When HgZn3TeSe3 (Pm, monoclinic) is calculated with HSE, the unit cell volume is 207.9 Å³ and the number of atoms in the cell is 8.
When Ta (Im-3m) is calculated with LDA, the conventional cell volume is 34.37 Å³ and the number of atoms in the cell is 2.